PET-OMat-S (machine-learned potential) predicts that tetragonal ordered Hf0.5Ti0.5Sn2 [I422, tetragonal] (remark: doubtful: the cell and its end members may not have kept one structure) has an energy of mixing from HfSn2 and TiSn2 in the I4/mcm structure of 10.73 meV/atom.